Compound & Space group & Case & Theory & Result \\
\hline
BaCo2SbF8 & P-1 & - & r2SCAN+U & (ρλ)_max (worst transport axis) 994 ×10⁻¹⁶ Ω m²; transport spin polarisation -100 % \\
Hf$_3$Ru$_2$Au & P4/mmm, no. 123 & - & r2SCAN & PDOS(E$_F$) of hafnium 5d orbitals per eV per atom of Hf 0.50; PDOS(E$_F$) of ruthenium 4d orbitals per eV per atom of Ru 0.19; PDOS(E$_F$) of gold 5d orbitals per eV per atom of Au 0.12 \\
TiAu$_3$ & R$\bar{3}$m, no. 166 & - & r2SCAN & mean density of states in a window of roughly ±0.4 eV centred on E$_F$ 0.928 states/eV per atom; spin polarization near E$_F$ 47.08 %; maximum local spin moment 1.462 μ_B \\
CoIrCl$_6$ & P1, no. 1 & recoil-free γ-ray resonance absorption by iridium-193 & r2SCAN+rVV10 & Ir IS vs. Ir metal -1.20 mm/s \\
Ni$_2$ZrSi & P6$_3$/mmc, no. 194 & - & r2SCAN & elastic stiffness constant C$_{11}$ 333 GPa; elastic stiffness constant C$_{12}$ 144 GPa; elastic stiffness constant C$_{13}$ 112 GPa; elastic stiffness constant C$_{33}$ 290 GPa; elastic stiffness constant C$_{44}$ 94.2 GPa \\
AgGaI2Br2 & P1 & - & r2SCAN+rVV10 & ⟨q$_{Bader}$⟩(Ag) 0.41 e; ⟨q$_{Bader}$⟩(Ga) 1.22 e; ⟨q$_{Bader}$⟩(I) -0.32 e; ⟨q$_{Bader}$⟩(Br) -0.49 e \\
Hg$_8$Cd$_{15}$SnSe$_8$S$_{16}$ & P1, no. 1 & (1$\bar{1}$1) face & r2SCAN+rVV10 & surface energy γ 0.36 J/m² \\
sodalite-type strontium sulfoaluminate & I$\bar{4}$3m, no. 217 & hole carriers & r2SCAN + SOC & maximum PF/τ at 300 K 5.3 ×10¹⁰ W/(m K² s); maximum PF/τ at 600 K 11 ×10¹⁰ W/(m K² s); maximum PF/τ at 900 K 14 ×10¹⁰ W/(m K² s) \\